With r²SCAN+DMFT at 600 K with a fixed double counting, paramagnetic, we obtain for B20 rhodium monosilicide a paramagnet's gap by DMFT of 0.0 eV, a mass enhancement by DMFT of 1.07, an electronic heat capacity coefficient γ by DMFT, per formula unit of 0.8 mJ/(mol K²), an instantaneous local moment by DMFT of 1.129 μB and a lasting local moment by DMFT of 0.00 μB. Calculations on AgCd2AlSe4 (Pmn21) (temperature: 300, carriers: holes, doping: 19) with r2SCAN yield a polar phonon's effective energy of 25 meV and a longitudinal modulus, as AMSET was given it of 76 GPa. With r2SCAN, we obtain for BaAu3In2 (Cmcm) a states at the Fermi level per eV per atom of its element (Ba 5d) of 0.62, a states at the Fermi level per eV per atom of its element (Au 5d) of 0.093, a states at the Fermi level per eV per atom of its element (In 5s) of 0.071 and a states at the Fermi level per eV per atom of its element (In 5p) of 0.67. With r2SCAN, we obtain for trigonal La6Al2SiS14 (P3, #143) a shear modulus of 31.7 GPa, a Young's modulus of 81.4 GPa, a Poisson ratio of 0.28, a density of 4.19 g/cm³, a hydrostatic bulk modulus of 61.7 GPa and a universal anisotropy index of 0.26.